Computed values

Crystal	Functional	Share of polar phonons in the pure crystal's scattering of electrons at 600 K [%]	Ratio of the best axis's peak power factor with electrons at 600 K by AMSET to the worst axis's at that doping	Peak power factor with electrons at 600 K by AMSET along the best axis [μW/(cm K²)]	Conductivity with 10¹⁹ electrons per cm³ at 600 K by AMSET [S/cm]	Mobility with 10¹⁹ electrons per cm³ at 600 K by AMSET [cm²/(V s)]
chalcopyrite magnesium silicon arsenide	AMSET without the carriers' screening of phonons (r2SCAN's bands fitted to HSE06's, with spin-orbit coupling)	94	1.6	29.9	124	78